Computed values

With r2SCAN+rVV10 and r2SCAN, we obtain for Al2Se3 (Cc) (remark: signs depend on the cell's orientation) a piezo coefficient d11 of -3.1 pC/N, a piezo coefficient d12 of 2.5 pC/N, a piezo coefficient d13 of 0.4 pC/N, a piezo coefficient d15 of -2.1 pC/N, a piezo coefficient d24 of 1.7 pC/N and a piezo coefficient d26 of 3.7 pC/N.
Calculations on the a-Sc0.7Si0.3O1.65/Ge heterojunction with dielectric-dependent PBE0 (remark: a learned potential made the glass; this method failed its lab check) yield a calculated energy gap of the insulator of 6.839 eV.
Calculations on BaPb(BO3)2 (R-3) with r2SCAN meta-GGA yield an average volume per atom of 13.7 Å3/atom.
With r2SCAN+U, we obtain for Sn2InCeBr8 (P2/m) a total magnetic moment per atom of 0.08 μB/atom.